{"formula": "Cs2NaBi", "sg": "No. 194", "xc": "DFT-PBEsol", "heat of formation [eV per atom]": -0.4}